PBEsol+DMFT gives PtRhCr₂ (space group Cmmm, no. 65) (remark: not the ground state) a γ of 26.216 mJ/(mol K²).
PBEsol+DMFT gives Co₆SiGe₂ (space group P6̄2m, no. 189) a γ of 70.101 mJ/(mol K²).